Simulation summary

Hf8C4N3 in C2/m by r²SCAN -> bulk modulus 239 GPa